Calculated properties

- AlB2 in P6/mmm, hexagonal: r2SCAN lattice parameter a 2.995 Å, c 3.263 Å, density 3.183 g/cm^3, avg. NN distance r_NN 1.945 Å, average distance from Al to its 12 nearest neighbors 2.377 Å [observed: a = 3.01, c = 3.26 Å (AlB2 type), density = 3.19 g/cm³ (hexagonal, X-ray)]
- Al8SbAs7 in F-43m, cubic, native Sb interstitial: HSE06 relaxation energy for hole capture in charge state 0 0.51 eV, mean phonon energy ħω for hole capture at q = 0 20 meV, S (Huang–Rhys, lower bound) for h⁺ capture at q = 0 25.4, classical hole capture barrier (q = 0) 0.27 eV, PL peak position for radiative hole capture by the 0 charge state 0.74 eV